According to r2SCAN, cubic AlCo4LiO8 in F-43m, cubic (remark: without LO-TO splitting) has a highest zone-center phonon of 730 cm⁻¹. According to r2SCAN+U, ZnVSiO4 in Imma has a calculated least direct gap of 1.86 eV. At the r2SCAN level, tetragonal Al2RhRu in P4/mmm, tetragonal shows a lowest optical phonon at the zone centre (negative if imaginary) of 159.0 cm⁻¹, a resistivity from phonons at 300 K (in the basal plane) of 3.270 μΩ cm, a resistivity from phonons at 300 K (along c) of 3.992 μΩ cm, an electron-phonon coupling constant λ of 0.121 and an electrons' mean free path at 300 K of 34.10 nm. According to r2SCAN, orthorhombic CuAgK2O4 in Amm2, orthorhombic has a magnetic moment of 0.00 μB per atom.